DFT results

TiNiCuIn [F-43m, No. 216] was studied in PBEsol+DMFT, where its Sommerfeld coefficient equals 5.744 mJ/(mol K²).